At the r2SCAN level, orthorhombic LiTlThS₃ in Cmcm, no. 63 shows a r2SCAN band gap without spin-orbit coupling of 2.78 eV.